PBEsol gives Ba2AlTaO6 (space group Fm-3m) (remark: without LO-TO splitting) a highest Γ-point phonon frequency of 780 cm-1.
PBEsol predicts that Mo2IrNi (space group No. 123) (remark: without LO-TO splitting) has a highest Γ-point phonon frequency of 222 cm-1.